Computed values

Task: estimate the r2SCAN+SOC result for conduction-band electrons in Sr2AgO2F [R-3m].
Answer: S (600 K, doping 1e+18 cm⁻³) -561 μV/K, S (600 K, doping 1e+19 cm⁻³) -364 μV/K, S (600 K, doping 1e+20 cm⁻³) -180 μV/K and S (600 K, doping 1e+21 cm⁻³) -62 μV/K